With mBEEF, we obtain for SbP (antimony phosphide) (C2/m, #12) (0.5 GPa) a calculated band-gap energy of 0.00 eV.
Calculations on FrAgGeF6 (P312) with r2SCAN yield a mean Fr Bader volume of 42.9 Å3, a mean Ag Bader volume of 22.2 Å3, a mean Ge Bader volume of 5.5 Å3 and a mean F Bader volume of 16.0 Å3.